Simulation summary

According to r²SCAN+rVV10, Cd2BeTe3 in Cmc21 has a calculated energy band gap of 1.93 eV.
At the DD-RSH-CAM level, CI3F3Si in C2/m (1.5 GPa) shows a calculated energy band gap of 5.15 eV.
At the HSE level, LaYIr4 in F-43m shows a calculated energy band gap of 0.00 eV.
According to HISS, BaCuInSi2 in I-4m2 (fixed BaCuAlSi2 cell) has a calculated energy band gap of 0.00 eV.
At the HSE level, LuInO3 in Ibca shows a calculated energy band gap of 3.65 eV.
At the HSE level, Hf2PdSi2 in C2/m shows a calculated energy band gap of 0.00 eV.
According to HSE03, NbCu2Al in P63/mmc has a calculated energy band gap of 0.00 eV.
At the HSE level, Ga15IrSe40 in P1 shows a calculated energy band gap of 1.85 eV.